Calculated properties

| formula | space group | theory | remark | result |
|---|---|---|---|---|
| tetragonal CrRhNi6 | P4/mmm, No. 123 | PBEsol+DMFT | - | electronic heat capacity coefficient γ 80.08 mJ/(mol K²) |
| orthorhombic ScPtAlSi | Cmc21, No. 36 | r²SCAN | - | energy above hull 89 meV/atom; cohesive energy 5.47 eV/atom; states at Fermi level 0.25 per eV per atom; unenhanced Sommerfeld coefficient 2.32 mJ/(mol K²); density 7.53 g/cm³; formation energy with spin-orbit coupling -0.975 eV/atom |
| NaCa3(CO3)4 | R32 | r²SCAN | - | energy above hull 54 meV/atom; cohesive energy 5.76 eV/atom; states at Fermi level 0.51 per eV per atom; unenhanced Sommerfeld coefficient 24.0 mJ/(mol K²); density 2.46 g/cm³ |
| tetragonal CePdSb2 | P4/nmm, No. 129 | r²SCAN | - | energy above hull 0.0 meV/atom; cohesive energy 4.23 eV/atom; states at Fermi level 0.76 per eV per atom; unenhanced Sommerfeld coefficient 7.12 mJ/(mol K²); density 8.16 g/cm³; formation energy with spin-orbit coupling -0.933 eV/atom |
| MgAg6Ga4 | P-6m2 | r²SCAN | - | energy above hull 40 meV/atom; cohesive energy 2.77 eV/atom; states at Fermi level 0.30 per eV per atom; unenhanced Sommerfeld coefficient 7.7 mJ/(mol K²); density 8.15 g/cm³ |
| tetragonal TaNi4Zn3 | P4/mmm, No. 123 | r²SCAN | - | energy above hull 38 meV/atom; cohesive energy 4.11 eV/atom; states at Fermi level 0.50 per eV per atom; unenhanced Sommerfeld coefficient 9.44 mJ/(mol K²); density 10.42 g/cm³; formation energy with spin-orbit coupling -0.236 eV/atom |
| Ni2Au | I4/mmm | PBEsol+DMFT | - | electronic heat capacity coefficient γ 49.17 mJ/(mol K²) |
| ScZrPd6 | Fm-3m | r2SCAN, harmonic, at constant volume | - | harmonic heat capacity at 298 K by r2SCAN 191.2 J/(mol K) |
| HgZnS2 | R3m | r2SCAN, harmonic, at constant volume | - | harmonic heat capacity at 298 K by r2SCAN 92.4 J/(mol K) |
| Pb-alloyed AgAl (Pb site fraction 1/10 on the Al sublattice) | - | r²SCAN | it fails the test of stability | volume change on forming from the elements -0.247 %; heat of formation 0.0393 eV/atom; energy above competing phases 0.061 eV/atom |
| Ba2ZrSe2S2 | I4/mmm | r2SCAN+rVV10 | - | vibrational entropy (50 K) 47.6 J/(mol K); vibrational entropy (100 K) 119.0 J/(mol K); vibrational entropy (200 K) 218.4 J/(mol K); vibrational entropy (298 K) 282.8 J/(mol K); vibrational entropy (600 K) 401.8 J/(mol K); vibrational entropy (1000 K) 490.0 J/(mol K) |
| NiPd5Zn2 | Pbam | r²SCAN | - | energy above hull 44 meV/atom; cohesive energy 3.83 eV/atom; states at Fermi level 0.42 per eV per atom; unenhanced Sommerfeld coefficient 7.92 mJ/(mol K²); density 10.64 g/cm³ |